DFT results

| formula | method | result |
|---|---|---|
| BaTiO<sub>3</sub>(11-20) (R3m) covered by NiAl(110) (Pm-3m) | r²SCAN+rVV10 | shortest interatomic distance across the interface 1.81 Å; interface dipole barrier 1.31 eV |
| KTaO<sub>3</sub>(110) (Pm-3m) covered by SiC<sub>2</sub>N<sub>4</sub>(110) (Pn-3m) | r²SCAN+rVV10 | shortest interatomic distance across the interface 1.61 Å |
| CuNbO<sub>3</sub>(110) (C2/m) covered by AuSn(10-11) (P6<sub>3</sub>/mmc) | r²SCAN+rVV10 | shortest interatomic distance across the interface 2.24 Å |
| SrAgP(0001) (P6<sub>3</sub>/mmc) covered by C(111) (Fd-3m) | r²SCAN+rVV10 | shortest interatomic distance across the interface 1.85 Å |
| P-6m2 NbN(10-10) on P-6m2 TaN(10-10) | r²SCAN+rVV10 | shortest interatomic distance across the interface 2.22 Å |
| Sm<sub>2</sub>O<sub>2</sub>S(01-11) (P-3m1) covered by Ag<sub>3</sub>Sn(001) (Pmmn) | r²SCAN+rVV10 | shortest interatomic distance across the interface 2.15 Å; interface dipole barrier 0.98 eV |
| GaP(100) (F-43m) covered by YNi<sub>2</sub>(100) (Fd-3m) | r²SCAN+rVV10 | shortest interatomic distance across the interface 2.15 Å |
| LiF(100) (Fm-3m) covered by YGe<sub>3</sub>(010) (Cmcm) | r²SCAN+rVV10 | shortest interatomic distance across the interface 2.52 Å; interface dipole barrier 2.05 eV |
| BiVO<sub>4</sub>(010) (C2/c) covered by SiO<sub>2</sub>(10-10) (P3<sub>2</sub>21) | r²SCAN+rVV10 | shortest interatomic distance across the interface 1.64 Å |
| Ag<sub>2</sub>SiS<sub>3</sub>(10-1) (P2<sub>1</sub>/c) covered by Ti<sub>2</sub>Se(010) (Pnnm) | r²SCAN+rVV10 | shortest interatomic distance across the interface 2.31 Å; interface dipole barrier -0.96 eV |
| La<sub>2</sub>SiO<sub>5</sub>(010) (P2<sub>1</sub>/c) covered by WB(001) (I4<sub>1</sub>/amd) | r²SCAN+rVV10 | shortest interatomic distance across the interface 2.05 Å; interface dipole barrier 1.24 eV |
| GeS(100) (Pnma) covered by Ti<sub>5</sub>Se<sub>4</sub>(110) (I4/m) | r²SCAN+rVV10 | shortest interatomic distance across the interface 2.54 Å; interface dipole barrier -0.32 eV |
| Li<sub>3</sub>Sb(111) (Fm-3m) covered by VH<sub>2</sub>(111) (Fm-3m) | r²SCAN+rVV10 | shortest interatomic distance across the interface 1.80 Å; interface dipole barrier 1.28 eV |
| P63/mmc Ti3Al(0001) on P-3m1 CaZn2As2(0001) | r²SCAN+rVV10 | shortest interatomic distance across the interface 2.53 Å; interface dipole barrier 0.393 eV |
| Pmc21 AlInN2(010) [wurtzite (10-10)] on P3221 SiO2(10-10) | r²SCAN+rVV10 | shortest interatomic distance across the interface 1.76 Å |
| BaSi<sub>2</sub>O<sub>5</sub>(100) (Pnma) covered by Cu(111) (Fm-3m) | r²SCAN+rVV10 | shortest interatomic distance across the interface 2.35 Å; interface dipole barrier 2.35 eV |
| Cs<sub>2</sub>O(10-14) (R-3m) covered by InGaP<sub>2</sub>(001) (P-4m2) [zincblende (100)] | r²SCAN+rVV10 | shortest interatomic distance across the interface 1.79 Å |
| YScO<sub>3</sub>(001) (Pnma) covered by Co<sub>2</sub>FeAl(110) (Fm-3m) | r²SCAN+rVV10 | shortest interatomic distance across the interface 1.93 Å; interface dipole barrier 1.37 eV |
| Ba<sub>5</sub>Sb<sub>4</sub>(001) (Cmce) covered by TiW(100) (Fd-3m) [bcc (100)] | r²SCAN+rVV10 | shortest interatomic distance across the interface 2.78 Å; interface dipole barrier 1.86 eV |
| CrSi<sub>2</sub>(10-10) (P6<sub>2</sub>22) covered by Sb<sub>2</sub>S<sub>3</sub>(100) (Pnma) | r²SCAN+rVV10 | shortest interatomic distance across the interface 2.16 Å |
| AgTaF<sub>6</sub>(110) (P4<sub>2</sub>/mcm) covered by NiS(02-21) (R3m) | r²SCAN+rVV10 | shortest interatomic distance across the interface 2.11 Å; interface dipole barrier -0.86 eV |
| F-43m ZnTe(100) on I-42d ZnSnSb2(100), fit 3 | r²SCAN+rVV10 | shortest interatomic distance across the interface 2.56 Å |
| Au<sub>2</sub>O<sub>3</sub>(110) (Fdd2) covered by As<sub>2</sub>Se<sub>3</sub>(010) (P2<sub>1</sub>/c) | r²SCAN+rVV10 | shortest interatomic distance across the interface 1.73 Å; interface dipole barrier -1.02 eV |
| SrS(100) (Fm-3m) covered by Ti<sub>2</sub>C(100) (Fd-3m) | r²SCAN+rVV10 | shortest interatomic distance across the interface 2.53 Å; interface dipole barrier 1.59 eV |
| BaTe(100) (Fm-3m) covered by WN(0001) (P-6m2) | r²SCAN+rVV10 | shortest interatomic distance across the interface 2.81 Å; interface dipole barrier 2.68 eV |
| MgAl<sub>2</sub>Se<sub>4</sub>(0001) (R-3m) covered by Al(111) (Fm-3m) | r²SCAN+rVV10 | shortest interatomic distance across the interface 3.55 Å; interface dipole barrier 0.18 eV |
| Ho<sub>2</sub>O<sub>2</sub>Se(01-11) (P-3m1) covered by YSe(100) (Fm-3m) | r²SCAN+rVV10 | shortest interatomic distance across the interface 2.14 Å; interface dipole barrier -0.16 eV |
| Fm-3m Pt(100) on Pnma Sr2Sn(001) | r²SCAN+rVV10 | shortest interatomic distance across the interface 2.64 Å; interface dipole barrier 3.11 eV |
| GaSb(110) (F-43m) covered by Y<sub>2</sub>C(10-14) (R-3m) | r²SCAN+rVV10 | shortest interatomic distance across the interface 2.02 Å; interface dipole barrier -1.42 eV |
| VFeSb(110) (F-43m) covered by TaS<sub>2</sub>(0001) (P6<sub>3</sub>/mmc) | r²SCAN+rVV10 | shortest interatomic distance across the interface 2.16 Å; interface dipole barrier 1.91 eV |
| PtP<sub>2</sub>(100) (Pa-3) covered by BaMoO<sub>3</sub>(100) (Pm-3m) | r²SCAN+rVV10 | shortest interatomic distance across the interface 2.45 Å; interface dipole barrier -1.96 eV |
| KNdTe<sub>2</sub>(10-14) (R-3m) covered by Pt(111) (Fm-3m) | r²SCAN+rVV10 | shortest interatomic distance across the interface 2.66 Å; interface dipole barrier 2.03 eV |